DFT results

| Compound | Symmetry | System | Functional | Remark | Result |
|---|---|---|---|---|---|
| Rb3PdH5 | P4/mbm | Sr on Rb's site, site 4h at 0.18 0.68 0.5, in equilibrium with the phases into which the crystal would decompose | r²SCAN with HSE06 band edges | further charges may be stable | formation energy with Fermi level at valence band top (charge +1) -2.12 eV; formation energy with Fermi level at valence band top (charge -1) 4.36 eV |
| zinc-blende Ge₀.₅Si₀.₅ | F4̄3m, #216 | P replacing Ge, at the defect's most favorable μ limit | r²SCAN with HSE06 band edges | further charges may be stable | formation energy with Fermi level at valence band top (charge +1) 0.06 eV; formation energy with Fermi level at valence band top (charge 0) 1.08 eV; formation energy with Fermi level at valence band top (charge -1) 2.71 eV |
| Ba₂Si | Pnma, #62 | La replacing Ba, 4c position, (x, y, z) = (0.15, 0.25, 0.58), growth chemical potentials minimizing the defect's E_form | r²SCAN with HSE06 band edges | further charges may be stable; Its formation energy is below zero at every Fermi level, so either the crystal takes up this defect in bulk, or a competing phase that would limit it isn't listed | formation energy with Fermi level at valence band top (charge +1) -0.40 eV; formation energy with Fermi level at valence band top (charge 0) -0.10 eV |
| MgGe2O5 | P-1 | Ge vacancy, site 2i at 0.31 0.68 0.76, in the growth that favours it most | r²SCAN with HSE06 band edges | further charges may be stable | formation energy with Fermi level at valence band top (charge -4) 16.08 eV |
| BaLaAgSe₂S | Cmcm, #63 | missing La atom, at the defect's most favorable μ limit | r²SCAN+rVV10 with HSE06 band edges | further charges may be stable | formation energy with Fermi level at valence band top (charge +3) 1.85 eV; formation energy with Fermi level at valence band top (charge +2) 2.06 eV; formation energy with Fermi level at valence band top (charge +1) 2.25 eV; formation energy with Fermi level at valence band top (charge -1) 3.00 eV; formation energy with Fermi level at valence band top (charge -2) 4.04 eV; formation energy with Fermi level at valence band top (charge -3) 5.30 eV |
| BiGaIr₂S₆ | P2₁/m, #11 | interstitial S, at the defect's most favorable μ limit | r²SCAN with HSE06 band edges | further charges may be stable | formation energy with Fermi level at valence band top (charge 0) 1.38 eV; formation energy with Fermi level at valence band top (charge -2) 4.21 eV |
| Cu₂BeSiSe₄ | I4̄2m, #121 | Li replacing Be, at the defect's most favorable μ limit | r²SCAN with HSE06 band edges | - | formation energy with Fermi level at valence band top (charge 0) 0.38 eV; formation energy with Fermi level at valence band top (charge -1) 0.46 eV |
| TeO₂ | C2/c, #15 | F replacing O, at the defect's most favorable μ limit | r²SCAN+rVV10 with HSE06 band edges | further charges may be stable | formation energy with Fermi level at valence band top (charge +1) -1.17 eV; formation energy with Fermi level at valence band top (charge 0) 1.40 eV; formation energy with Fermi level at valence band top (charge -1) 3.81 eV |
| ordered AgInTe₁.₅S₀.₅ | C2, #5 | F replacing S, at the defect's most favorable μ limit | r²SCAN+rVV10 with HSE06 band edges | - | formation energy with Fermi level at valence band top (charge +1) 0.72 eV; formation energy with Fermi level at valence band top (charge -1) 2.34 eV |
| Na₃AsS₃ | P2₁3, #198 | Na antisite on the As site, at the defect's most favorable μ limit | r²SCAN with HSE06 band edges | - | formation energy with Fermi level at valence band top (charge +2) -0.86 eV; formation energy with Fermi level at valence band top (charge +1) 0.35 eV; formation energy with Fermi level at valence band top (charge 0) 1.22 eV; formation energy with Fermi level at valence band top (charge -1) 2.56 eV; formation energy with Fermi level at valence band top (charge -2) 4.60 eV |
| ZnV2O6 | Pbcn | interstitial O, in the growth that favours it most | r²SCAN with HSE06 band edges | further charges may be stable | formation energy with Fermi level at valence band top (charge +4) -0.36 eV; formation energy with Fermi level at valence band top (charge +3) 0.32 eV; formation energy with Fermi level at valence band top (charge +2) 0.81 eV; formation energy with Fermi level at valence band top (charge +1) 1.87 eV; formation energy with Fermi level at valence band top (charge 0) 3.45 eV |
| TeSeO4 | Cc | Sn on Te's site, in the growth that favours it most | r²SCAN with HSE06 band edges | further charges may be stable | formation energy with Fermi level at valence band top (charge -1) 3.97 eV; formation energy with Fermi level at valence band top (charge -2) 6.30 eV |
| ordered GaSb₀.₁₂₅As₀.₈₇₅ | F4̄3m, #216 | Si replacing Ga, Wyckoff position 16e (0.13, 0.13, 0.13), at the chemical potential limit most favorable to the defect | r²SCAN with HSE06 band edges | - | formation energy with Fermi level at valence band top (charge +1) -0.10 eV; formation energy with Fermi level at valence band top (charge 0) 0.81 eV |
| LaCuSe2 | P21/c | Se vacancy, site 4e at 0.41 0.11 0.72, in the growth that favours it most | r²SCAN with HSE06 band edges | further charges may be stable | formation energy with Fermi level at valence band top (charge +2) 1.16 eV; formation energy with Fermi level at valence band top (charge +1) 2.22 eV; formation energy with Fermi level at valence band top (charge 0) 3.02 eV |
| Sc₂GeSe₄ | Fd3̄m, #227 | missing Sc atom, at the defect's most favorable μ limit | r²SCAN+rVV10 with HSE06 band edges | - | formation energy with Fermi level at valence band top (charge 0) 1.10 eV; formation energy with Fermi level at valence band top (charge -1) 1.12 eV; formation energy with Fermi level at valence band top (charge -3) 1.71 eV |
| Ga₂Te₅ | I4/m, #87 | Br replacing Te, Wyckoff position 8h (0.19, 0.33, 0), at the chemical potential limit most favourable to the defect | r²SCAN+rVV10 with HSE06 band edges | further charges may be stable | formation energy with Fermi level at valence band top (charge +1) 0.08 eV; formation energy with Fermi level at valence band top (charge 0) 1.32 eV |
| Zn₃BeS₄ | I4̄2m, #121 | Ni replacing Zn, at (0, 0, 0) on Wyckoff site 2a, growth optimized to form this defect | r²SCAN with HSE06 band edges | - | formation energy with Fermi level at valence band top (charge +1) -0.04 eV; formation energy with Fermi level at valence band top (charge 0) 0.40 eV; formation energy with Fermi level at valence band top (charge -1) 2.72 eV; formation energy with Fermi level at valence band top (charge -2) 6.76 eV |
| LuYO₂(O₂) | Cm, #8 | N replacing O, Wyckoff 2a, (x, y, z) = (0.59, 0, 0.78), μ_i fixed by the compound's decomposition products | r²SCAN with HSE06 band edges | further charges may be stable | formation energy with Fermi level at valence band top (charge +2) 1.77 eV; formation energy with Fermi level at valence band top (charge +1) 2.32 eV; formation energy with Fermi level at valence band top (charge 0) 4.45 eV; formation energy with Fermi level at valence band top (charge -1) 7.10 eV |
| zinc-blende BAs | - | Ge replacing As, at the defect's most favorable μ limit | r²SCAN with HSE06 band edges | - | formation energy with Fermi level at valence band top (charge 0) 1.73 eV; formation energy with Fermi level at valence band top (charge -1) 1.80 eV |
| BaAl2O(BO3)2 | R32 | Ba vacancy, in the growth that favours it most | r²SCAN with HSE06 band edges | further charges may be stable | formation energy with Fermi level at valence band top (charge -1) 5.92 eV; formation energy with Fermi level at valence band top (charge -2) 8.36 eV |
| CaGa₂S₄ | Fddd, #70 | missing S atom, Wyckoff position 32h (0.0, 0.25, 0.67), at the chemical potential limit most favourable to the defect | r²SCAN with HSE06 band edges | further charges may be stable | formation energy with Fermi level at valence band top (charge +2) -1.44 eV; formation energy with Fermi level at valence band top (charge +1) 0.58 eV; formation energy with Fermi level at valence band top (charge 0) 1.90 eV; formation energy with Fermi level at valence band top (charge -1) 4.93 eV; formation energy with Fermi level at valence band top (charge -2) 8.17 eV |
| BaAg₂SnSe₄ | I222, #23 | Sn antisite on the Ba site, at the defect's most favorable μ limit | r²SCAN+rVV10 with HSE06 band edges | further charges may be stable | formation energy with Fermi level at valence band top (charge 0) 0.77 eV |
| Zn₃BeTe₄ | P4̄3m, #215 | Be antisite on the Zn site, at the defect's most favorable μ limit | r²SCAN+rVV10 with HSE06 band edges | - | formation energy with Fermi level at valence band top (charge 0) 0.04 eV |
| Sn(SeO₃)₂ | P2₁/c, #14 | N replacing O, Wyckoff position 4e (0.35, 0.65, 0.58), at the chemical potential limit most favorable to the defect | r²SCAN with HSE06 band edges | - | formation energy with Fermi level at valence band top (charge +1) 2.68 eV; formation energy with Fermi level at valence band top (charge 0) 4.23 eV; formation energy with Fermi level at valence band top (charge -1) 6.46 eV |
| ordered GeSe₀.₇₅S₀.₂₅ | Pmn2₁, #31 | missing Se atom, 4b lattice site, (x, y, z) = (0.25, 0.27, 0.95), growth limit where this defect forms most easily | r²SCAN with HSE06 band edges | further charges may be stable; By its imaginary polar vibration the perfect crystal would distort at 0 K, and these numbers are for the undistorted form | formation energy with Fermi level at valence band top (charge +2) 0.51 eV; formation energy with Fermi level at valence band top (charge +1) 0.87 eV; formation energy with Fermi level at valence band top (charge 0) 1.18 eV |
| stannite-type CuZn₂GaS₄ | - | H interstitial, at the defect's most favorable μ limit | r²SCAN with HSE06 band edges | - | formation energy with Fermi level at valence band top (charge +1) 0.66 eV; formation energy with Fermi level at valence band top (charge 0) 2.47 eV; formation energy with Fermi level at valence band top (charge -1) 3.91 eV |
| YInO3 | P63cm | In on Y's site, site 4b at 1/3 2/3 0.04, in the growth that favours it most | r²SCAN with HSE06 band edges | - | formation energy with Fermi level at valence band top (charge +2) 0.02 eV; formation energy with Fermi level at valence band top (charge +1) 0.05 eV; formation energy with Fermi level at valence band top (charge 0) 0.66 eV |
| CdSiP2 | I-42d | P on Si's site, in the growth that favours it most | r²SCAN with HSE06 band edges | - | formation energy with Fermi level at valence band top (charge +1) -0.25 eV; formation energy with Fermi level at valence band top (charge 0) 1.54 eV; formation energy with Fermi level at valence band top (charge -1) 3.35 eV; formation energy with Fermi level at valence band top (charge -2) 5.75 eV; formation energy with Fermi level at valence band top (charge -3) 8.32 eV |
| ordered Sn₀.₅Ge₀.₅Te | R3m, #160 | Ge antisite on the Sn site, at the defect's most favorable μ limit | r²SCAN+rVV10 with HSE06 band edges | - | formation energy with Fermi level at valence band top (charge 0) 0.01 eV; formation energy with Fermi level at valence band top (charge -2) 0.47 eV |
| Sc₂O₂S | P6₃/mmc, #194 | interstitial Sc, at the defect's most favorable μ limit | r²SCAN with HSE06 band edges | further charges may be stable | formation energy with Fermi level at valence band top (charge +1) 2.60 eV; formation energy with Fermi level at valence band top (charge 0) 5.25 eV; formation energy with Fermi level at valence band top (charge -1) 8.20 eV |
| ordered Hg₀.₅Cd₀.₅Te | P3m1, #156 | Nd replacing Hg, at the defect's most favorable μ limit | r²SCAN+rVV10 with HSE06 band edges | - | formation energy with Fermi level at valence band top (charge +1) 0.81 eV; formation energy with Fermi level at valence band top (charge 0) 1.42 eV |
| Mg₆TiO₈ | Fm3̄m, #225 | interstitial Ti, at the defect's most favorable μ limit | r²SCAN with HSE06 band edges | - | formation energy with Fermi level at valence band top (charge +4) -15.15 eV; formation energy with Fermi level at valence band top (charge +3) -11.43 eV |